Computed values

Compound; Symmetry; Theory; Lowest optical phonon at the zone centre (negative if imaginary) [cm⁻¹]
KBrCl2; R-3m; vdW-DF-cx; 73.05
yttrium scandium indium nitride (YScIn2N4); P4mm; PET-OMAD-S (machine-learned potential); 103.0
SrSbAsO6; P312; SevenNet-0 (machine-learned potential); 117.5
AlPSSe3; P1; MACE-MPA-0+D3(BJ) (machine-learned potential); 62.23